Simulation summary

Formula & Space group & Theory & Result \\
\hline
hexagonal MoHfCN & #174 & PBEsol & lowest ω_opt(Γ) (< 0 if imaginary) 119.3 cm⁻¹ \\
triclinic CuAgNa2F8 & #2 & r2SCAN & Cu-site Vzz -25.9 ×10²¹ V/m²; electric field gradient asymmetry η at the copper nucleus 0.02; Cu quadrupolar coupling magnitude 138 MHz; position of the highest-frequency peak in the copper NQR spectrum 68.8 MHz \\
hexagonal Zn6Ca2Sr & #191 & r2SCAN & average Bader volume per Sr atom 19.5 Å³; average Bader volume per Ca atom 15.1 Å³; average Bader volume per Zn atom 25.7 Å³ \\
tetragonal Rh9IrTi2 & #123 & PBEsol & mean density of states in a window of roughly ±0.4 eV centred on EF 0.894 states/eV per atom \\